DFT results

r2SCAN+rVV10 run on Sr0.333Ca2.667SiO [#62], statistically disordered mixed crystal (remark: The cell didn't keep the structure that is given, since the atoms of one kind of site moved 0.18 Å together, so its values are those of a distorted form) finished: mean lengths of the given structures bonds (Sr–O) = 2.46 Å, mean lengths of the given structures bonds (Ca–O) = 2.36 Å